## LiNO2 (Imm2)
PBEsol results
ε(0): 11.5

## Au2AgSn (P-6m2)
r2SCAN results
cell length a: 4.213 angstrom
c-axis length: 5.650 angstrom
density: 11.86 g/cm³
mean nearest-neighbour distance: 2.796 angstrom

## Sc2HfFe6 (I41/amd), transition: Curie
PBE force theorem, mean field results
MFA Curie temperature from force-theorem J_ij: 1300 K

## ThCoAl (C2/m)
r2SCAN results
density: 9.01 g/cm³
cohesive energy (E_coh): 5.18 eV atom⁻¹
DOS at the Fermi level: 0.43 per eV per atom

## dolomite (CaMgC2O6), under an applied pressure of 4 GPa
PBEsol results
G_VRH: 49.19 GPa
Young's modulus (Voigt–Reuss–Hill average): 129.2 GPa
elastic modulus C11: 235.1 GPa
elastic modulus C12: 88.62 GPa
elastic modulus C13: 79.47 GPa
lab value: CaMgC2O6 (dolomite, R-3) at ambient pressure: shear modulus 45 GPa (isotropic polycrystalline average), Young's modulus 116.6 GPa, C11 205 GPa, C12 71 GPa (298 K), C13 57.4 GPa

## CsCl-type YRh
PBEsol results
electrical resistivity at 300 K: 7.4 μΩ·cm

## δ-Al3Ni2 (P-3m1), +1% strain applied along the [0001] axis
SevenNet-0 (machine-learned potential) results
mean atomic volume: 13.8 A^3/atom

## ordered MoS0.5Se1.5 (Pmn21), two-dimensional structure, 2 monolayers
PET-OMAD-S+D3(BJ) (machine-learned potential) results
cleavage energy E_cl: 0.90 J/m2

## ordered LiI0.5Cl0.5 (P4/mmm)
r2SCAN results
remark: doubtful: the cell and its end members may not have kept one structure
enthalpy of mixing ΔH_mix from the Fm-3m end members LiCl and LiI: 85.77 meV per atom

## Gd2GeCl2 (P-3m1)
r²SCAN+rVV10 results
exfoliation energy per unit area: 13.6 meV Å⁻²
exfoliation energy per unit area without the van der Waals term: 2.4 meV Å⁻²

## TbNiZn (P-62m)
r2SCAN results
E_form: -0.45 eV atom⁻¹

## Li3MgCo4O8 (R-3m)
r²SCAN+U results
density: 5.02 g/cm³
energy relative to competing phases: 21 meV per atom